Sr₆ScGa(BO₃)₆ [R3̄], conduction-band electrons by r2SCAN with spin–orbit coupling (remark: The electrons are so heavy that they may hop rather than move in bands, which the calculation assumes) => Seebeck coefficient at 600 K (doping 1e+18 per cm³) -806 μV/K, Seebeck coefficient at 600 K (doping 1e+19 per cm³) -608 μV/K, Seebeck coefficient at 600 K (doping 1e+20 per cm³) -409 μV/K, Seebeck coefficient at 600 K (doping 1e+21 per cm³) -205 μV/K
Ba₂ZrSe₂S₂ [I4/mmm], holes by r2SCAN with spin–orbit coupling (remark: The undoped crystal's own electrons and holes change the coefficient by 10 μV/K or more up to 10¹⁸ per cm³ at 600 K and up to 10¹⁹ at 900 K, and the second set's often at heavier doping and lower temperature too. Those values, of which some even have their sign reversed, hang on the gap, and on giving electrons and holes the same relaxation time. r2SCAN usually makes a gap too narrow. HSE06 gives these bands a gap of 1.03 eV) => Seebeck coefficient at 600 K (doping 1e+18 per cm³) 575 μV/K, Seebeck coefficient at 600 K (doping 1e+19 per cm³) 479 μV/K, Seebeck coefficient at 600 K (doping 1e+20 per cm³) 292 μV/K, Seebeck coefficient at 600 K (doping 1e+21 per cm³) 129 μV/K
α-Hf₂O(PO₄)₂, conduction-band electrons by r2SCAN with spin–orbit coupling => Seebeck coefficient at 600 K (doping 1e+18 per cm³) -698 μV/K, Seebeck coefficient at 600 K (doping 1e+19 per cm³) -500 μV/K, Seebeck coefficient at 600 K (doping 1e+20 per cm³) -301 μV/K, Seebeck coefficient at 600 K (doping 1e+21 per cm³) -106 μV/K
Ca₃ZnON₂ [P4/mmm], holes by HSE06 with spin–orbit coupling => Seebeck coefficient at 600 K (doping 1e+18 per cm³) 651 μV/K, Seebeck coefficient at 600 K (doping 1e+19 per cm³) 453 μV/K, Seebeck coefficient at 600 K (doping 1e+20 per cm³) 259 μV/K, Seebeck coefficient at 600 K (doping 1e+21 per cm³) 85 μV/K